## anatase titanium(IV) oxide, O diffusion via vacancies, q=+2
DFT (r2SCAN) results
remark: not checked against measurements
migration barrier (one hop, over the shortest distance, 2.46 Å): 0.02 eV

## zincblende boron monoarsenide, Pt interstitial migration, q=0
RPA+ on r2SCAN's orbitals results
remark: this method missed its lab check
migration barrier (in all three dimensions): 1.01 eV

## BeO, Cu migration by the interstitial mechanism, wurtzite, charge 0, unpaired electrons: 1
RPA+ on r2SCAN's orbitals results
remark: The program warned of lost_moment; this method missed its lab check
migration barrier (within the (0 0 1) plane): 0.75 eV

## rhombohedral lanthanum aluminium oxide, La diffusion via vacancies, q=-3
hybrid DFT (HSE06) results
remark: In 80 sites r2SCAN's value is 5.07 eV, so it may not be converged with the cell's size; r2SCAN's value in the smaller cell, where this and the later corrections are taken, differs from the larger cell's by 0.32 eV; not checked against measurements
migration barrier (one hop, over the shortest distance, 3.79 Å): 4.53 eV

## magnesium hafnate (R3c, no. 161), Mg interstitial migration, ion charge: 2, path: the easiest
r2SCAN on a learned potential's paths results
migration barrier: 2.02 eV

## AlMo$_{2}$TiC$_{2}$ MAX phase, Al interstitial migration, path: the easiest
r2SCAN on a learned potential's paths results
migration barrier: 0.19 eV

## tetragonal zirconium(IV) oxide, Zn interstitial migration, q=+2
DFT (r2SCAN) results
remark: r2SCAN's barrier changed by +0.35 eV from the smaller supercell to the larger, so it may not be converged in the cell's size; With this defect the whole of the smaller supercell can distort from the tetragonal structure, and fall in r2SCAN by 0.3 eV
migration barrier (in all three dimensions): 2.56 eV

## gallium monoarsenide, Hf interstitial migration, q=+1, unpaired electrons: 3
RPA+ on r2SCAN's orbitals results
remark: The search reached its limit of time before it had tried every likely hop, so a lower path is likelier than usual; If the spin changes on the way, to 1 unpaired electrons, the barrier in r2SCAN could be as low as 0.88 eV
migration barrier (in all three dimensions): 1.82 eV

## zinc telluride, O interstitial migration, q=-2
DFT (r2SCAN) results
migration barrier (in all three dimensions): 1.91 eV

## tetragonal strontium titanium trioxide, C interstitial migration, q=+4
RPA+ on r2SCAN's orbitals results
remark: this method missed its lab check
migration barrier (in all three dimensions): 2.15 eV

## Si2N2O, Co migration by the interstitial mechanism, orthorhombic, charge 0, unpaired electrons: 1
DFT (r2SCAN) results
remark: this method missed its lab check
migration barrier (along [0 0 1]): 0.64 eV

## Cu (Fm-3m), He migration by the interstitial mechanism, fcc
DFT (r2SCAN) results
migration barrier (in all three dimensions): 0.09 eV

## aluminium arsenide, S interstitial migration, q=0
CCSD(T) embedded in RPA+ results
remark: The region's orbitals weren't clearly set apart from the rest in both structures, so the two regions may not be alike
migration barrier (in all three dimensions): 0.89 eV

## bulk 2H-moly disulfide, O–vacancy pair moving on the S sublattice, q=0
CCSD(T) embedded in RPA+ results
remark: At the highest saddle the closed shell isn't the lowest electronic state; If the spin changes on the way, to 2 unpaired electrons, the barrier in r2SCAN could be as low as 2.74 eV; If the spin changes on the way, to 2 unpaired electrons, the barrier in HSE06 could be as low as 2.54 eV; The program warned of gap_may_close; The region's orbitals weren't clearly set apart from the rest in both structures, so the two regions may not be alike; The program warned of embedding_orbital_count_uncertain and gap_may_close; this method missed its lab check
migration barrier (within the (0 0 1) plane): 2.93 eV

## magnesium cadmium telluride Mg$_{3}$CdTe$_{4}$ (P$\bar{4}$3m, no. 215), Mg diffusion via vacancies, ion charge: 2, path: the easiest
HSE06 on a learned potential's paths results
migration barrier: 0.81 eV

## ZnS, Pd migration by the interstitial mechanism, zinc-blende, charge 0
RPA+ on HSE06's orbitals results
remark: this method missed its lab check
migration barrier (in all three dimensions): 0.45 eV

## Sr$_{3}$LaC$_{2}$N$_{4}$F$_{5}$ (Cm, no. 8), F interstitial migration, ion charge: -1, path: the easiest
r2SCAN on a learned potential's paths results
migration barrier: 0.42 eV

## KC$_{6}$O$_{3}$NH$_{2}$Cl$_{2}$ (P$\bar{1}$, no. 2), K diffusion via vacancies, ion charge: 1, path: the easiest
r2SCAN+rVV10 on a learned potential's paths results
migration barrier: 0.42 eV

## bulk 2H-tungsten(IV) selenide, Ta interstitial migration, q=0, unpaired electrons: 5
DFT (r2SCAN) results
remark: If the spin changes on the way, to 1 unpaired electrons, the barrier in r2SCAN could be as low as 1.43 eV; If the spin changes on the way, to 3 unpaired electrons, the barrier in r2SCAN in the smaller cell could be as low as 1.36 eV
migration barrier (within the (0 0 1) plane): 1.90 eV
upper bound on the migration barrier (in all three dimensions): 3.15 eV

## bixbyite scandium sesquioxide, As interstitial migration, q=-1
hybrid DFT (HSE06) results
migration barrier (in all three dimensions): 1.16 eV

## magnesium monoxide, B interstitial migration, q=+3
RPA+ on r2SCAN's orbitals results
remark: this method missed its lab check
migration barrier (in all three dimensions): 2.60 eV

## hexagonal boron nitride, Fe interstitial migration, q=0, unpaired electrons: 2
RPA+ on HSE06's orbitals results
remark: this method missed its lab check
migration barrier (within the (0 0 1) plane): 0.71 eV

## elemental silicon, C–vacancy pair moving on the Si sublattice, q=-1, unpaired electrons: 1
CCSD(T) embedded in RPA+ results
remark: The program warned of gap_may_close and lost_moment; The region's orbitals weren't clearly set apart from the rest in both structures, so the two regions may not be alike; The program warned of embedding_orbital_count_uncertain, gap_may_close and lost_moment; this method missed its lab check
migration barrier (in all three dimensions): 2.67 eV

## Si3N4, Ag migration by the interstitial mechanism, β-phase, charge +1
RPA+ on r2SCAN's orbitals results
remark: this method missed its lab check
migration barrier (along [0 0 1]): 0.06 eV

## cuprite red copper oxide, Pd interstitial migration, q=0
hybrid DFT (HSE06) results
migration barrier (in all three dimensions): 0.27 eV

## bixbyite diindium trioxide, F interstitial migration, q=-1
DFT (r2SCAN) results
remark: this method missed its lab check
migration barrier (in all three dimensions): 1.77 eV

## barium lanthanum selenide BaLa$_{3}$Se$_{4}$ (P6$_{3}$/mmc, no. 194), Ba interstitial migration, path: the easiest
r2SCAN+rVV10 on a learned potential's paths results
migration barrier: 0.64 eV

## zinc monoxide, In–vacancy pair moving on the Zn sublattice, q=-1
hybrid DFT (HSE06) results
remark: this method missed its lab check
migration barrier (within the (0 0 1) plane): 1.22 eV

## corundum aluminum(III) oxide, Sn interstitial migration, q=0
RPA+ on HSE06's orbitals results
remark: In r2SCAN a form with the displaced host atom further from the guest, or the host further rearranged, lies up to 0.4 eV below the lowest compact form; this method missed its lab check
migration barrier (in all three dimensions): 2.14 eV

## SiGe, Sb migration by the interstitial mechanism, ordered zinc-blende, charge -1
RPA+ on r2SCAN's orbitals results
remark: r2SCAN's gap at that k-point is only 0.23 eV in one structure, and the RPA is unsure at small gaps; r2SCAN's own value at that k-point differs by 0.68 eV from that with the cell's usual sampling, so the defect's levels disperse or its state differs
migration barrier (within the (1 -1 -1) plane): 0.93 eV

## ordered zincblende GaInAs$_{2}$, B interstitial migration, q=+1
DFT (r2SCAN) results
migration barrier (within the (0 0 1) plane): 1.01 eV

## Mo2N (I41/amd), N migration by the vacancy mechanism, path: the easiest
r2SCAN on a learned potential's paths results
migration barrier: 1.89 eV